First-principles data

GGA-PBEsol run on monoclinic Mn2B5 (C2/m, monoclinic) finished: cell volume (Z = 4) = 207.8 Å³
GGA-PBEsol run on tetragonal ScInN2 (P4/mmm, tetragonal) finished: cell volume V (4 atoms) = 47.51 Å³
r²SCAN+rVV10 run on triclinic Cu5O4F (P1, triclinic) finished: unit cell volume = 216.2 Å³, number of formula units Z = 2
rVV10 run on AsTe (C2/m) finished: volume of the unit cell = 680.5 Å³, number of atoms in the cell = 24, volume per atom = 28.35 Å³
PET-OMAD-S (machine-learned potential) run on B19 WIr (Pmma) finished: unit cell volume = 58.89 Å³, number of atoms in the cell = 4
r²SCAN run on MgCo2In5 (P42/m) finished: unit cell volume = 321.8 Å³, number of atoms in the cell = 16, volume per atom = 20.11 Å³
r²SCAN run on tetragonal Rh6Cu3Al46 (I4, tetragonal) finished: cell volume V (Z = 2) = 1782 Å³
r²SCAN run on WSi15C16 (Cm) finished: unit cell volume = 676.5 Å³, number of formula units Z = 2
HSE run on rhombohedral BaSr2Ca3As6 (R32, rhombohedral) finished: unit cell volume (hexagonal axes) = 1070 Å³, number of atoms in the cell = 36, volume per atom = 29.73 Å³
revPBE run on orthorhombic Sn2GeSi (I212121, orthorhombic) finished: volume of the conventional unit cell = 476.0 Å³, number of atoms in the cell = 16, volume per atom = 29.75 Å³
GGA-PBEsol run on cubic Rb2CdF6 (Fm-3m, cubic) finished: cell volume V (Z = 4) = 637.8 Å³
HSEsol run on cubic Rb3BiSe3 (P213, cubic) finished: unit cell volume = 1032 Å³, number of atoms in the cell = 28
HSE run on cubic CaSiO3 perovskite finished: unit cell volume (Z = 1) = 45.40 Å³
MACE-MPA-0 (machine-learned potential) run on LiRuS3 (R-3) finished: cell volume V (hexagonal axes) = 521.1 Å³, number of atoms in the cell = 30
GGA-PBE run on monoclinic Sn2Ge3 (C2/m, monoclinic) finished: volume of the conventional unit cell = 573.0 Å³, number of formula units Z = 4
r²SCAN+SOC run on SrNiSn3 (I4mm) finished: unit cell volume (Z = 2) = 245.3 Å³
r²SCAN run on Cs2Ni(PO4)(OH) (Cc) finished: unit-cell volume (Z = 4) = 700.4 Å³
HSE run on BaPt2Zn2 (I4/mmm) finished: unit cell volume (Z = 2) = 212.2 Å³
HSEsol run on Sr3HgGa8(SeO3)16 (P1) finished: unit-cell volume = 1007 Å³, number of formula units Z = 1, volume per atom = 13.25 Å³
HSE run on trigonal Cs3Bi2Cl9 finished: unit cell volume (Z = 1) = 507.0 Å³
r²SCAN+rVV10 run on monoclinic Rb4Ba2SnSb4 (Cc, monoclinic) finished: unit cell volume (44 atoms) = 1889 Å³
r²SCAN run on TiSn3S4Se4 (C2/m) finished: unit cell volume = 588.6 Å³, number of atoms in the cell = 24, volume per atom = 24.52 Å³
GGA-PBEsol run on orthorhombic Ru5NiAl6 (Cmmm, orthorhombic) finished: unit cell volume (24 atoms) = 311.1 Å³, volume per atom = 12.96 Å³
r²SCAN run on tetragonal Cu6TaNbS8 (P-4m2, tetragonal) finished: cell volume = 330.7 Å³, number of formula units Z = 1
CHGNet 0.3.0 (machine-learned potential) run on orthorhombic TiGeO4 (Cmmm, orthorhombic) finished: cell volume V = 122.4 Å³, number of formula units Z = 2
GGA-PBEsol run on In2Si2O7 (Fd-3m) finished: volume of the unit cell = 843.2 Å³, number of formula units Z = 8
r²SCAN run on triclinic MgCd2(PO4)2 (P-1, triclinic) finished: cell volume V (13 atoms) = 162.8 Å³
HSE run on Pt3Hg2 (P-3m1) finished: cell volume V (Z = 1) = 85.51 Å³
PBEsol+D3(BJ) run on tetragonal SrMgO2 (P4/nmm, tetragonal) finished: cell volume V (8 atoms) = 106.8 Å³
r²SCAN run on trigonal Ga11As9Te2 (P3m1, trigonal) finished: volume of the conventional unit cell = 530.4 Å³, number of formula units Z = 1
MACE-MPA-0 (machine-learned potential) run on orthorhombic Mn3Fe2Co (Cmm2, orthorhombic) finished: conventional cell volume = 131.9 Å³, number of atoms in the cell = 12, volume per atom = 10.99 Å³
r²SCANh run on orthorhombic La2Ga4O9 (Pnma, orthorhombic) finished: volume of the unit cell (Z = 4) = 774.0 Å³